First-principles data

Calculations on tetragonal Cu4S3O (I-42m) with LDA yield a density of states within about 0.2 eV of the Fermi energy of 0.414 states/eV per atom. Calculations on famatinite-type Cu3SbSe4 (uniaxial [001] strain of +2%) with rSCAN yield a density of states within about 0.2 eV of the Fermi energy of 0.258 states/eV per atom.